DFT results

Q: What does r2SCAN meta-GGA give for CoMnGaCrN$_4$ (#38)?
A: The unit-cell volume (32 atoms) is 317.1 Å³.

Q: What does PET-OMat-S (machine-learned potential) give for TaAl$_2$W$_3$ (#123)?
A: The unit-cell volume (6 atoms) is 96.53 Å³.

Q: What does DFT (PBEsol) give for Au$_3$In (#221)?
A: The unit-cell volume is 71.69 Å³ and the number of atoms in the cell is 4.

Q: What does r2SCAN meta-GGA give for NaLi2MoO4 (P-421m)?
A: The unit-cell volume is 146.8 Å³, the number of formula units Z is 2 and the volume per atom is 9.176 Å³.

Q: What does HSE12s give for Rh$_2$ZnAl (#123)?
A: The unit-cell volume is 52.39 Å³ and the number of formula units Z is 1.

Q: What does DFT (PBE) give for YGaN$_2$ (#123)?
A: The unit-cell volume (4 atoms) is 51.51 Å³.

Q: What does revPBE give for Ga3PAs2 (P63mc)?
A: The unit-cell volume is 282.0 Å³, the number of atoms in the cell is 12 and the volume per atom is 23.50 Å³.

Q: What does r2SCAN meta-GGA give for Li6PS5I (Cc)?
A: The unit-cell volume is 1047 Å³ and the number of formula units Z is 4.

Task: estimate the r2SCAN+rVV10 result for LaMgAsI$_2$ (#156).
Answer: unit-cell volume (5 atoms) 165.2 Å³

Q: What does DFT (PBEsol) give for NiHg$_3$ (#221)?
A: The unit-cell volume is 72.73 Å³, the number of atoms in the cell is 4 and the volume per atom is 18.18 Å³.

Task: estimate the CHGNet 0.3.0 (machine-learned potential) result for KMnVF$_6$ (#149).
Answer: unit-cell volume 152.4 Å³ and number of atoms in the cell 9

Task: estimate the r2SCAN meta-GGA result for CsAsOF$_4$ (#14).
Answer: unit-cell volume (Z = 4) 472.6 Å³

Task: estimate the PET-MAD-S 1.6 (machine-learned potential) result for Ba$_2$SrPbS$_4$ (#10).
Answer: unit-cell volume (Z = 1) 240.1 Å³

Task: estimate the r2SCAN meta-GGA result for ZrW2AlC2 (P63/mmc).
Answer: unit-cell volume 156.7 Å³, number of atoms in the cell 12 and volume per atom 13.06 Å³

Q: What does DFT (PBEsol) give for Cu$_3$Sn$_2$Bi (#194)?
A: The unit-cell volume (12 atoms) is 230.2 Å³.

Task: estimate the DFT (PBEsol) result for YZnAs (P-6m2).
Answer: unit-cell volume 57.96 Å³ and number of formula units Z 1

Task: estimate the r2SCAN meta-GGA result for Ga$_5$Al$_2$ (#127).
Answer: unit-cell volume (14 atoms) 243.5 Å³

Task: estimate the PET-OMAD-S+D3(BJ) (machine-learned potential) result for Sc$_4$SbAs$_3$Se$_8$Te$_4$ (#160).
Answer: unit-cell volume (hexagonal axes) 1389 Å³, number of atoms in the cell 60 and volume per atom 23.16 Å³

Q: What does r2SCAN meta-GGA give for cubic perovskite BaBiO$_3$?
A: The unit-cell volume (5 atoms) is 83.40 Å³.

Task: estimate the B3PW91 result for LiSr2CuO4 (P4/mmm).
Answer: unit-cell volume (Z = 1) 105.9 Å³ and volume per atom 13.24 Å³

Task: estimate the r2SCAN meta-GGA result for TiVRhGa (F-43m).
Answer: unit-cell volume 230.6 Å³, number of formula units Z 4 and volume per atom 14.41 Å³

Q: What does PBE+D3 give for SnSSe (#12)?
A: The unit-cell volume is 299.3 Å³ and the number of formula units Z is 4.

Q: What does r2SCAN meta-GGA give for MoPt$_2$ (#10)?
A: The unit-cell volume (12 atoms) is 182.5 Å³ and the volume per atom is 15.21 Å³.

Task: estimate the PET-OMat-S (machine-learned potential) result for Li$_3$GdAg$_4$ (#229).
Answer: unit-cell volume (16 atoms) 313.5 Å³

Task: estimate the DFT-LDA result for Sc$_2$SbAsO$_6$ (#160).
Answer: unit-cell volume (hexagonal axes, Z = 3) 417.6 Å³ and volume per atom 13.92 Å³

Task: estimate the rVV10 result for Ag2BrCl3 (Pm).
Answer: unit-cell volume 151.6 Å³, number of atoms in the cell 6 and volume per atom 25.27 Å³

Task: estimate the r2SCAN+D4 result for Hf$_4$TiPo$_2$ (#139).
Answer: unit-cell volume 349.6 Å³, number of formula units Z 2 and volume per atom 24.97 Å³

Task: estimate the EAM (force field) result for Al$_2$Pb (#164).
Answer: unit-cell volume (Z = 1) 68.17 Å³

Q: What does SevenNet-l3i5 (machine-learned potential) give for SrZnW$_2$O$_8$ (#82)?
A: The unit-cell volume is 321.1 Å³ and the number of atoms in the cell is 24.

Task: estimate the DFT-LDA result for Pt$_3$Ag$_5$ (#65).
Answer: unit-cell volume 248.3 Å³, number of atoms in the cell 16 and volume per atom 15.52 Å³

Q: What does PBEsol+D3(BJ) give for BaAg$_2$O$_2$ (#141)?
A: The unit-cell volume (20 atoms) is 348.5 Å³.

Task: estimate the HSE06+D3(BJ) result for Te (P41).
Answer: unit-cell volume (4 atoms) 123.0 Å³